| compound | space group | system | method | remark | result |
|---|---|---|---|---|---|
| ytterbium oxybromide | P4/nmm | - | r2SCAN+rVV10 | - | formation energy -2.88 eV/atom |
| Fr₂RbBr₃ | P-3m1 | - | r2SCAN+rVV10 | - | principal component of the electric field gradient at the francium site -6.16 ×10²¹ V/m²; EFG asymmetry (Fr) 0.00; principal component of the electric field gradient at the rubidium site 1.59 ×10²¹ V/m²; EFG asymmetry (Rb) 0.00; Rb NQCC (absolute value) 5.12 MHz; highest nuclear quadrupole resonance frequency of rubidium 2.56 MHz |
| Zn₂AlSbTe₂ | Cc | - | r2SCAN+rVV10 | - | formation energy -0.42 eV/atom |
| ZrNiRhZn | F-43m | - | DFT-r2SCAN | - | atomic volume 14.7 Å³ per atom |
| Sr₂ZnAsP | Cmc2₁ | - | r2SCAN+rVV10 | - | Sr a-axis RMS displacement at 298 K 0.099 Å; rms displacement of Sr along the b axis at 298 K 0.106 Å; u_rms of Sr along c at 298 K 0.111 Å; Zn a-axis RMS displacement at 298 K 0.092 Å; rms displacement of Zn along the b axis at 298 K 0.152 Å; u_rms of Zn along c at 298 K 0.142 Å |
| C₆H₂₀I₄N₂O₂Pb | P2₁/c | - | r2SCAN+rVV10 | - | effective mass of holes in the b direction 0.45 m_e; hole band mass in a direction inclined at 6° to [001] 0.47 m_e; hole eff. mass (6° from bc-plane normal) 0.72 m_e |
| ScAgIn | P-62m | - | DFT-r2SCAN | - | closest Ag–In contact distance 2.80 Å; closest Sc–Ag contact distance 2.99 Å |
| YTe₂ | P4/nmm | - | PBEsol+SOC | - | phonon energy at 50% accumulation of the 77 K electrical resistivity 9.3 meV |
| C10H7ClO | Pna21 | - | r2SCAN+rVV10 | - | energy separation between the two highest valence bands 0.00 eV |
| KCuHfTeSe₂ | P2₁/m | - | r2SCAN+rVV10 | - | formation energy -1.18 eV/atom |
| PtCo₂Ge₂ | P4/mbm | - | DFT-PBEsol | - | atomic volume 12.7 Å³ per atom |
| Hg₂GeSe₄ | I-4 | - | AFQMC on cohesion (against r2SCAN+rVV10) | - | change in cohesive energy on going from DFT to auxiliary-field QMC -0.11 eV/atom |
| Ba₃YAl₂O₈ | P2/c | - | DFT-r2SCAN | - | width of the fully spin-polarized energy window below the VBM 0.04 eV; opposite-spin conduction band edge above the CBM 3.35 eV |
| ScPtBi | F-43m | electrons | r2SCAN+SOC | The undoped crystal's own electrons and holes change the coefficient by 10 μV/K or more up to 10¹⁹ per cm³ at 300 K, up to 10²⁰ at 600 K and up to 10²⁰ at 900 K, and the second set's often at heavier doping and lower temperature too. Those values hang on the gap, and on giving electrons and holes the same relaxation time. HSE06 gives these bands no gap | S at carrier concentration 1e+18 cm⁻³ and T = 300 K -9 μV K⁻¹; S at carrier concentration 1e+19 cm⁻³ and T = 300 K -94 μV K⁻¹; S at carrier concentration 1e+20 cm⁻³ and T = 300 K -68 μV K⁻¹; S at carrier concentration 1e+21 cm⁻³ and T = 300 K -48 μV K⁻¹ |
| BaAg₂SiSeS₃ | P1 | - | DFT-r2SCAN | - | elastic constant C24 -6.4 GPa; elastic constant C25 6.5 GPa; elastic constant C26 -7.1 GPa; elastic constant C34 -7.9 GPa; elastic constant C35 10.0 GPa; elastic constant C36 -1.5 GPa |
| La6AsTe3S2 | C2/m | - | r2SCAN+rVV10 | - | closest La–S contact distance 2.95 Å; closest La–As contact distance 2.99 Å; closest La–Te contact distance 3.25 Å |